- triclinic C21H14BrClN2 (P-1), Se substitutional on Cl: HSE06 (0/+1) donor level above the valence band 0.02 eV, (0/+1) donor level below the conduction band 4.00 eV, (-1/0) acceptor level above the valence band 2.34 eV, (-1/0) acceptor level below the conduction band 1.67 eV
- amorphous Si64Mg27Ca9 oxynitride with 23% N: r²SCAN+rVV10 (remark: a learned potential made the glass; this method failed its lab check; its conductivities tend to be low) Allen–Feldman thermal conductivity κAF at T = 600 K 1.25 W/m·K
- FeTaO4 (Cmm2): r²SCAN+U average electron effective mass 3.00 mₑ
- hexagonal AlNiU (P-62m): r2SCAN number of electrons in occupied 3p states per Al atom 2.1, occupied Al 3p band center relative to the Fermi level -2.83 eV
- Tl3AsS3 (R3m): r²SCAN and r²SCAN+rVV10 (remark: signs depend on the cell's orientation) clamped-ion electro-optic coefficient r51 1.40 pm/V, clamped-ion electro-optic coefficient r13 1.22 pm/V, clamped-ion electro-optic coefficient r33 -0.58 pm/V, clamped-ion electro-optic coefficient r22 0.50 pm/V
- tetragonal Fe9Ge2Zn (I4/mmm): r2SCAN ratio of absorption cross-section to particle volume for a small sphere suspended in water at wavelengths of 400 to 700 nm 16 μm²/μm³, ratio of absorption cross-section to particle volume for a small sphere suspended in water at wavelengths of 700 to 1350 nm 5.8 μm²/μm³
- monoclinic CeNa2PbSe4 (P2/m): r²SCAN+rVV10 valence-band separation Ev1 − Ev2 0.70 eV
- Li2GeS3 (Imm2): HSE06 computed bandgap 2.35 eV
- tetragonal F5K2P (I4mm): r²SCAN+D3(BJ) εs 7.2
- hexagonal Au3BaCu2 (P6/mmm): r2SCAN magnitude of e²qQ/h at the Cu site 13.5 MHz, position of the highest-frequency peak in the copper NQR spectrum 6.73 MHz
- monoclinic niobium oxyphosphate (NbO(PO4)) (Cc): r2SCAN valence-band separation Ev1 − Ev2 0.18 eV
- SnO (P212121): r2SCAN max. longitudinal piezo coefficient e 0.27 C/m2, maximum longitudinal piezoelectric strain constant 10.9 pC/N, maximum piezoelectric strain constant in shear 43.6 pC/N, magnitude of the hydrostatic piezoelectric coefficient dh 0.0 pC/N, maximum longitudinal piezoelectric voltage coefficient 92.6 mV m/N, maximum piezoelectric coupling k² for the thickness mode 1.2 %
- orthorhombic CH5N3 (P212121): r²SCAN+rVV10 volume 8.2 Å^3/atom
- CaLa2YFe (P4/mmm): r2SCAN volume 33.7 Å^3/atom
- rhombohedral GaO3Sc (R-3): r2SCAN εs 17.2
- trigonal Br6CsMnPm (P312): r²SCAN+U+rVV10 (remark: 4f levels left out) computed bandgap 3.93 eV